First-principles data

When LaNiGe (space group I41md) is calculated with r2SCAN, the formation energy from the elements is -0.77 eV/atom.

We ran r2SCAN on a neutral Cu vacancy in L12 Cu₃Ag (Cu-rich) and found that its defect formation enthalpy ΔHf is 0.77 eV.

We ran r2SCAN on L11 PtCu (space group R-3m) (+4.5% biaxial strain in the (11-20) plane, other dimensions held) and found that its lowest optical phonon frequency at Γ (imaginary shown as negative) is 83.95 cm-1.

When YScO3 (space group R-3) is calculated with r2SCAN, the phonon free energy Fph(50 K) is 63 meV/atom, the phonon free energy Fph(100 K) is 62 meV/atom, the phonon free energy Fph(200 K) is 54 meV/atom, the phonon free energy Fph(298 K) is 38 meV/atom, the phonon free energy Fph(600 K) is -46 meV/atom and the phonon free energy Fph(1000 K) is -214 meV/atom.

We ran optB86b-vdW on trigonal Sn₂TaS₃Te₃ (space group No. 156) and found that its formation energy from the elements is -0.40 eV/atom.

We ran r2SCAN and HSE06 on monoclinic Ba₃Cu₂Al₂F₁₆ (space group No. 4) and found that its electronic part of the relative permittivity (εel) is 2.26, its phonon contribution to the static permittivity is 6.77, its refraction index is 1.50, its birefringence δ is 0.015, its reflectivity below the band gap is 0.040 and its αel is 21.8 Å³ per formula unit.

We ran r2SCAN on tetragonal OsO₂ (space group No. 136) and found that its bulk modulus B is 311 GPa.

When an Al-for-Zn substitution neighboring an In-for-Zn substitution in ZnSe is calculated with HSE06, the pairing energy for Fermi level at the valence band maximum (> 0 is attractive) is -0.38 eV, the pairing energy for Fermi level in the middle of the gap (> 0 is attractive) is -0.38 eV, the pairing energy for Fermi level at the conduction band minimum (> 0 is attractive) is 0.07 eV and the pairing energy for neutral pair from neutral constituents (> 0 is attractive) is 0.07 eV.

When LaIn3 (space group Pm-3m) is calculated with optB86b-vdW, the formation energy from the elements is -0.51 eV/atom. Measurements on LaIn3 (Pm-3m) find a formation enthalpy of -209 kJ/mol (AuCu3 type, 298 K, calorimetry).

We ran PET-OMAD-S+D3(BJ) (machine-learned potential) on ZnInGaSe3Te (space group P1) and found that its average volume per atom is 25.5 Å³ per atom.

When tetragonal Cs₄TlCl₅ (space group No. 79) (+2.4% [100] uniaxial strain) is calculated with SevenNet-l3i5+D3(BJ) (machine-learned potential), the elastic strain energy is 1.130 meV/atom and the uniaxial stress σ (positive in tension) is 0.393 GPa.

We ran r2SCAN shifted to the HSE06 gap on tetragonal LiAcOS (space group No. 129) and found that its long-wavelength index of refraction is 2.12, its electronic part of the relative permittivity (εel) is 4.49, its index of refraction n for 589 nm light is 2.18, its long-wavelength Δn is 0.027, its birefringence at 589 nm is 0.030 and its Abbe's number is 26.

We ran r2SCAN+U ΔSCF, scaled to measurement on triclinic Cs₈K₄La₄H₃F₂₁ (space group No. 2) and found that its estimated lowest 4f→5d absorption energy of Ce³⁺ is 2.20 eV.

When a Cu vacancy in monoclinic CuZnGaSe₃ (space group No. 8) (at the defect's most favorable μ limit) is calculated with r2SCAN with HSE06 band edges, the formation energy (EF = Eg/2) is -0.07 eV.

When tetragonal CdMg₄S₄Se (space group No. 119) is calculated with HSE06, the calculated Eg is 3.60 eV.

When monoclinic C₁₀H₁₂N₆O₂ (space group No. 14) is calculated with r2SCAN+rVV10, the conduction-band density-of-states effective mass is 6.4 mₑ, the CB effective density of states at room temperature is 4e+20 cm⁻³, the CB1–CB2 separation is 0.00 eV, the hole effective mass mp* is 4.0 mₑ, the density-of-states mass md* for holes is 5.5 mₑ and the hole effective density of states (Nv) at room temperature is 3.2e+20 cm⁻³.

When orthorhombic In₂CrTeO₈ (space group No. 65) is calculated with r2SCAN, the energy above hull (E_hull) is 92 meV/atom, the E_coh is 4.41 eV/atom, the mass density is 6.34 g/cc and the DFT+SOC formation energy is -1.633 eV/atom.

When orthorhombic Cd₄OS₃ (space group No. 31) (at T = 300 K) is calculated with r2SCAN, the frequency at 50% cumulative lattice thermal conductivity is 34 cm-1 and the frequency at 90% cumulative lattice thermal conductivity is 89 cm-1.

We ran r2SCAN+rVV10 on monoclinic Rb₂LaAcSe₄ (space group No. 10) and found that its splitting of the top two valence bands is 0.00 eV.

We ran r2SCAN on tetragonal Nb₅ZnB₂ (space group No. 140) and found that its average volume per atom is 14.4 Å³ per atom.

We ran r2SCAN+rVV10 on orthorhombic RbNaPdSb₂ (space group No. 63) and found that its principal EFG component Vzz at the Sb site is 27.9 ×10²¹ V/m², its EFG asymmetry parameter η at the Sb site is 0.07, its Sb NQCC (absolute value) is 366 MHz and its frequency of the uppermost Sb NQR line is 110 MHz.

We ran DD-r2SCANH on monoclinic Sr₂Hf₃S₈ (space group No. 12) (under 4 GPa) and found that its calculated Eg is 2.92 eV.

We ran r2SCAN with HSE06 band edges on a Na vacancy in orthorhombic CsNaTiO₃ (space group No. 63) (remark: further charges may be stable) and found that its ZPL energy for electron capture by the 0 charge state is 4.01 eV, its Franck–Condon shift for electron capture at charge 0 is 1.49 eV, its average vibrational quantum for electron capture by a centre of charge 0 is 60 meV, its Huang–Rhys factor (lower bound) for electron capture in the 0 charge state is 24.8, its classical electron capture barrier for charge state 0 is 1.06 eV and its PL peak position for radiative electron capture by the 0 charge state is 2.52 eV.

We ran r2SCAN+D4 on rhombohedral Ba₂SrH₃O₃Br₃ (space group No. 146) and found that its average volume per atom is 21.0 Å³ per atom.

When tetragonal ScAsSe (space group No. 139) is calculated with r2SCAN, the Bader volume averaged over Sc sites is 10.9 Å^3, the Bader volume averaged over As sites is 21.7 Å^3 and the Bader volume averaged over Se sites is 26.5 Å^3.

When Cs2V2O6·H2O (space group Pbcm) is calculated with r2SCAN, the rms vibrational amplitude of O in the a direction at 298 K is 0.181 Å, the √⟨u_b²⟩ of O at 298 K is 0.197 Å, the rms displacement of O along c at 298 K is 0.167 Å, the rms vibrational amplitude of H in the a direction at 298 K is 0.222 Å, the √⟨u_b²⟩ of H at 298 K is 0.229 Å and the rms displacement of H along c at 298 K is 0.193 Å.

When cubic Hf₁₅SiO₃₂ (space group No. 229) is calculated with r2SCAN, the net magnetic moment μ is 0.00 μ_B/atom.

When monoclinic C₇H₅N (space group No. 15) is calculated with r2SCAN+rVV10, the electron effective mass along b is 2.3 mₑ, the effective mass of electrons at an angle of 21° to the normal of the ab plane is 2.4 mₑ and the conduction-band effective mass at 4° from [101̄] is 5.0 mₑ.

We ran r2SCAN on the tetragonal TbCdSn₂ (100) surface (space group No. 123) and found that its surface energy per unit area is 0.74 J m⁻².

When interstitial H in orthorhombic Ta₃N₅ (at the defect's most favorable μ limit) is calculated with r2SCAN with HSE06 band edges, the formation energy (EF = Eg/2) is 0.29 eV.

When cubic LaCrF₆ (space group No. 225) is calculated with HSE06, the calculated minimum direct energy gap is 6.01 eV.

When a P-on-As antisite in cubic Ga₄As₃P (space group No. 215) (at the defect's most favorable μ limit) is calculated with r2SCAN with HSE06 band edges, the formation energy (charge 0, Fermi level at VBM) is 0.01 eV.